Formula; Space group; Functional; Density of states at the Fermi level [per eV per atom]
Ca2NiCuSn4; Amm2; r²SCAN; 0.35
Zn₃PtCa₄; Pmm2; r²SCAN; 0.66
CuPdGe; C2/m; r²SCAN; 0.23
AlCuRhZr; F4̄3m; r²SCAN; 0.64
V₅P₂N; Pbam; r²SCAN; 0.49
Ga₇Pd₂Mg₃; R3̄m; r²SCAN; 0.34
Ag₂Mg₇Sr₃; R3̄m; r²SCAN; 0.65
IrPd2In3; Cmmm; r²SCAN; 0.44